DFT results

With HSE06, we obtain for ZnBiAs (P4$_1$2$_1$2, tetragonal) a calculated minimum direct band gap of 0.72 eV. Calculations on CsCrGeTe$_3$ (P2$_1$/m, monoclinic) with HSE06 yield a calculated minimum direct band gap of 1.03 eV and a calculated fundamental gap including spin–orbit effects of 0.78 eV. Calculations on C$_{12}$H$_{18}$F$_4$O$_6$ (P2$_1$2$_1$2, orthorhombic) with r²SCAN+rVV10 yield a calculated minimum direct band gap of 5.69 eV. With HSE06, we obtain for RhGeF$_6$ (P-1, triclinic) a calculated minimum direct band gap of 3.38 eV. Calculations on Ga3AlP4 (I-42m) with r²SCANh yield a calculated minimum direct band gap of 2.39 eV, a theoretical density of 3.69 g/cm^3 and an energy relative to the most stable decomposition products of 4 meV atom⁻¹. Calculations on SrPb$_2$SeS$_2$ (Immm, orthorhombic) with HSE06 yield a calculated minimum direct band gap of 2.11 eV. Calculations on Sr$_2$Co(CO$_3$)F$_5$ (P2$_1$/c, monoclinic) with HSE06 yield a calculated minimum direct band gap of 4.64 eV and a calculated fundamental gap including spin–orbit effects of 4.61 eV. Calculations on C$_{16}$H$_{16}$ClN$_3$O$_4$ (P-1, triclinic) with HSE06 yield a calculated minimum direct band gap of 4.38 eV and a calculated fundamental gap including spin–orbit effects of 4.35 eV. Calculations on Cu$_2$MnSnTe$_4$ (I-42m, tetragonal) with HSE06 yield a calculated minimum direct band gap of 0.81 eV. With HSE06, we obtain for C$_{14}$H$_6$CaCuN$_2$O$_8$ (P2$_1$/c, monoclinic) a calculated minimum direct band gap of 3.79 eV. Calculations on Cs$_3$PO$_4$ (Pnma, orthorhombic) with r2SCAN yield a calculated minimum direct band gap of 4.43 eV. Calculations on RbCuSbCl$_6$ (P1, triclinic) with HSE06 yield a calculated minimum direct band gap of 2.66 eV and a calculated fundamental gap including spin–orbit effects of 2.61 eV. Calculations on Ba$_4$PdBi$_2$Sb$_2$ (C2/m, monoclinic) with HSE06 yield a calculated minimum direct band gap of 0.81 eV, a calculated fundamental gap including spin–orbit effects of 0.30 eV and a calculated smallest same-k valence-to-conduction gap with SOC of 0.63 eV. With HSE06, we obtain for Bi2ZnO4 (P4/ncc) a calculated minimum direct band gap of 3.55 eV, a theoretical density of 8.17 g/cm^3 and an energy relative to the most stable decomposition products of 82 meV atom⁻¹. With HSE06, we obtain for Mg$_4$Nb$_2$WO$_{12}$ (R-3, rhombohedral) a calculated minimum direct band gap of 4.56 eV and a calculated fundamental gap including spin–orbit effects of 4.40 eV. Calculations on SrFeO$_2$I (C2/m, monoclinic) with HSE06 yield a calculated minimum direct band gap of 2.73 eV and a calculated fundamental gap including spin–orbit effects of 2.52 eV. Calculations on C$_2$H$_4$BrN$_3$ (P2$_1$/c, monoclinic) with r²SCAN+rVV10 yield a calculated minimum direct band gap of 4.34 eV. Calculations on trigonal RbK2TbV2O8 (P-3m1) with HSE06 (remark: 4f levels left out) yield a calculated minimum direct band gap of 5.10 eV. Calculations on Pr5C2Cl9 (P-1) with r2SCAN (remark: 4f levels left out) yield a calculated minimum direct band gap of 1.82 eV. With HSE06, we obtain for BiCmBr$_6$ (C2, monoclinic) a calculated minimum direct band gap of 4.41 eV and a calculated fundamental gap including spin–orbit effects of 3.58 eV. With r2SCAN, we obtain for Ag2BeGeS4 (I-4) a calculated minimum direct band gap of 1.96 eV. With r²SCAN+U+rVV10, we obtain for Ag$_2$CdMnBr$_6$ (R3, rhombohedral) a calculated minimum direct band gap of 2.02 eV. Calculations on RbMg$_2$TlBi$_2$ (P4mm, tetragonal) with HSE06 yield a calculated minimum direct band gap of 1.15 eV and a calculated fundamental gap including spin–orbit effects of 0.00 eV. With r²SCAN+U+rVV10, we obtain for KYCuBr$_6$ (C2, monoclinic) a calculated minimum direct band gap of 1.19 eV.